DFT results

According to r²SCAN, Mn4RuIr2Ga [I-4m2] has a unit cell volume (Z = 2) of 221.4 Å³.
At the AM05 level, HfWN2 [P4/mmm] shows a unit cell volume (Z = 1) of 42.16 Å³.
According to MS-PBEl, Ca4BiSeSI [I-4m2] has a unit cell volume of 491.0 Å³, a number of formula units Z of 2 and a volume per atom of 30.69 Å³.
According to LDA, Sr2TeI2 [R-3m] has a unit cell volume (hexagonal axes) of 586.3 Å³, a number of atoms in the cell of 15 and a volume per atom of 39.08 Å³.
According to r²SCAN, Ba2Ru3O10 [C2/m] has a unit cell volume of 778.8 Å³ and a number of formula units Z of 4.
According to PET-OMAD-S (machine-learned potential), BiAlTe3 [P2_1/m] has a unit cell volume of 307.4 Å³ and a number of formula units Z of 2.
According to r²SCAN, CaSO4 [R3m] has a unit cell volume (hexagonal axes, 18 atoms) of 310.3 Å³ and a volume per atom of 17.24 Å³.
According to PET-MAD-S 1.6 (machine-learned potential), NaSnBi [P6_3mc] has a unit cell volume of 197.6 Å³ and a number of formula units Z of 2.
According to HSE06+D3, C15H10O2 [P-1] has a unit cell volume (54 atoms) of 514.5 Å³.
At the r2SCAN+rVV10 level, Nb2Cr3C2 [C2/m] shows a unit cell volume (Z = 2) of 152.7 Å³.
According to r²SCAN, Zn6Ga8Sn [R-3] has a unit cell volume (hexagonal axes, 45 atoms) of 793.3 Å³ and a volume per atom of 17.63 Å³.
According to MEAM (force field), Ti5Co11 [P4mm] has a unit cell volume of 191.4 Å³ and a number of formula units Z of 1.
According to r2SCAN+U, Ba4NiO5 [Immm] has a unit cell volume of 368.4 Å³, a number of atoms in the cell of 20 and a volume per atom of 18.42 Å³.
According to r2SCAN+U+rVV10, BiTiSiO5 [P-1] has a unit cell volume of 203.4 Å³ and a number of formula units Z of 2.
At the BEEF-vdW level, Ba5SrS2Se4 [C2/m] shows a unit cell volume of 847.7 Å³, a number of formula units Z of 2 and a volume per atom of 35.32 Å³.
At the r²SCAN level, La2Ni3RuGa4 [P-4m2] shows a unit cell volume (Z = 1) of 176.5 Å³.